crystal; symmetry; theory; result
CoFe; C2/m; PET-OMat-S (machine-learned potential); "unit cell volume (16 atoms) 182.6 Å³; volume per atom 11.41 Å³"
intermetallic SrScGa₈; C2/m, #12; PET-OMat-S (machine-learned potential); "cell volume V 407.3 Å³; number of atoms in the cell 20"
A-site-ordered perovskite CaPd₃V₄O₁₂; -; r²SCAN; "unit cell volume 403.6 Å³; number of atoms in the cell 40"
AgIn2AlF6; Fm-3m; HSE06; unit cell volume (Z = 4) 632.6 Å³
YGaPSb; Pmm2; LDA; "unit cell volume (4 atoms) 112.7 Å³; volume per atom 28.17 Å³"
S2 Se1 Sn3; P3̄m1, #164; PBEsol; "unit cell volume 147.2 Å³; number of atoms in the cell 6"
Ca₂SnSe₄ (calcium tin selenide); Pnma, #62; r2SCAN+rVV10; "conventional cell volume 839.2 Å³; number of atoms in the cell 28"
CuMn₂F₆ (copper manganese fluoride); P2₁/c, #14; r2SCAN+U; "volume of the conventional unit cell 226.3 Å³; number of formula units Z 2; volume per atom 12.57 Å³"